## rock salt boron monoarsenide
PET-OMat-S (machine-learned potential) results
cell volume V: 97.66 Å³
number of formula units Z: 4
volume per atom: 12.21 Å³

## LiMgZrTaN4 (space group C2)
r2SCAN meta-GGA results
unit-cell volume: 173.8 Å³
number of atoms in the cell: 16
volume per atom: 10.86 Å³

## Cs2InCl5 (space group P4/mmm)
DFT-LDA results
unit cell volume (Z = 1): 256.6 Å³
volume per atom: 32.08 Å³

## Sc6Bi3TeSe2 (space group C2/m)
TM results
cell volume (Z = 2): 574.4 Å³

## CsCl-type thorium monoantimonide
PET-OMat-S (machine-learned potential) results
unit-cell volume: 57.65 Å³
number of formula units Z: 1

## BaNdGaO4 (space group P2_12_12_1)
r²SCAN+rVV10 results
unit cell volume (Z = 4): 408.8 Å³

## UWC2 (space group Pnma)
r2SCAN meta-GGA results
unit cell volume (16 atoms): 199.9 Å³
volume per atom: 12.50 Å³

## VMoSi (space group P-62m)
BEEF-vdW results
unit cell volume: 127.6 Å³
number of atoms in the cell: 9

## In3B2P2As3 (space group R3m)
PBEsol0 results
unit cell volume (hexagonal axes, Z = 3): 619.3 Å³
volume per atom: 20.64 Å³

## Ni3As (space group P6_3/mmc)
SevenNet-l3i5 (machine-learned potential) results
cell volume V: 92.51 Å³
number of formula units Z: 2

## Hg3Ga2O6 (space group R-3c)
SevenNet-0+D3(BJ) (machine-learned potential) results
unit cell volume (hexagonal axes, Z = 6): 1157 Å³

## NaAcTi2O6 (space group Fm-3m)
r2SCAN meta-GGA results
conventional cell volume (40 atoms): 476.4 Å³

## In5Zn (space group Cmmm)
BEEF-vdW results
volume of the unit cell (12 atoms): 322.4 Å³

## Al2InP3 (space group P6_322)
DFT-LDA results
volume of the unit cell: 208.0 Å³
number of atoms in the cell: 12

## Ba2SnTiO6 (space group Fm-3m)
PET-OMAD-S (machine-learned potential) results
volume of the conventional unit cell: 531.5 Å³
number of atoms in the cell: 40

## cubic fluorite tin(IV) oxide
SevenNet-0 (machine-learned potential) results
volume of the unit cell (12 atoms): 136.3 Å³
volume per atom: 11.36 Å³

## HfTi3V8N4 (space group I4mm)
GFN1-xTB (tight binding) results
unit cell volume (32 atoms): 351.5 Å³

## Co3Ga (space group Fm-3m)
r2SCAN meta-GGA results
cell volume: 182.7 Å³
number of formula units Z: 4

## ordered CdS0.5Te0.5 (space group P-4m2)
Stillinger-Weber (force field) results
unit cell volume (4 atoms): 116.5 Å³
volume per atom: 29.13 Å³

## PbGe3 (space group I-42d)
DFT (PBEsol) results
volume of the unit cell: 428.7 Å³
number of atoms in the cell: 16
volume per atom: 26.80 Å³

## BaAgI2Br (space group C2)
PET-OMat-S (machine-learned potential) results
volume of the conventional unit cell: 811.7 Å³
number of atoms in the cell: 20
volume per atom: 40.59 Å³

## TaNbW (space group Fmm2)
r2SCAN meta-GGA results
unit cell volume: 206.4 Å³
number of formula units Z: 4
volume per atom: 17.20 Å³

## PmAg5Zn (space group I-4m2)
r2SCAN meta-GGA results
volume of the conventional unit cell (Z = 2): 266.6 Å³

## MgTe2O5 (space group Pbcn)
DFT (PBE) results
cell volume V (32 atoms): 487.0 Å³